Crystal	Space group	System	Functional	Remark	Result
InAsTe3	#14	temperature: 300	Boltzmann equation in r2SCAN	-	mean lattice thermal conductivity in r2SCAN at 300 K 0.35 W/(m K); lattice thermal conductivity in its worst direction at 300 K by the Boltzmann equation in r2SCAN 0.27 W/(m K); ratio of the best direction's lattice thermal conductivity to the worst's at 300 K by the Boltzmann equation in r2SCAN 1.69; mean width of the phonons, as a share of their frequency, at 300 K by the Boltzmann equation in r2SCAN 5.70 %; share of the lattice thermal conductivity that is tunnelling between modes at 300 K by the Boltzmann equation in r2SCAN 37.00 %
Ta2VWSe6	#182	temperature: 300	Boltzmann equation in r2SCAN	without scattering by spins	mean lattice thermal conductivity in r2SCAN at 300 K 10.4 W/(m K); lattice thermal conductivity in its worst direction at 300 K by the Boltzmann equation in r2SCAN 3.96 W/(m K); ratio of the best direction's lattice thermal conductivity to the worst's at 300 K by the Boltzmann equation in r2SCAN 3.44
CuAu-ordered Ga0.5Al0.5N	-	temperature: 300	Boltzmann equation in r2SCAN	-	mean lattice thermal conductivity in r2SCAN at 300 K 145.1 W/(m K); lattice thermal conductivity in its worst direction at 300 K by the Boltzmann equation in r2SCAN 118.51 W/(m K); ratio of the best direction's lattice thermal conductivity to the worst's at 300 K by the Boltzmann equation in r2SCAN 1.34; mean width of the phonons, as a share of their frequency, at 300 K by the Boltzmann equation in r2SCAN 0.33 %; share of the lattice thermal conductivity that is tunnelling between modes at 300 K by the Boltzmann equation in r2SCAN 0.04 %
Al2SiS	#122	temperature: 300	Boltzmann equation in r2SCAN	-	mean lattice thermal conductivity in r2SCAN at 300 K 24.0 W/(m K); lattice thermal conductivity in its worst direction at 300 K by the Boltzmann equation in r2SCAN 23.77 W/(m K); ratio of the best direction's lattice thermal conductivity to the worst's at 300 K by the Boltzmann equation in r2SCAN 1.02; mean width of the phonons, as a share of their frequency, at 300 K by the Boltzmann equation in r2SCAN 0.85 %; share of the lattice thermal conductivity that is tunnelling between modes at 300 K by the Boltzmann equation in r2SCAN 1.30 %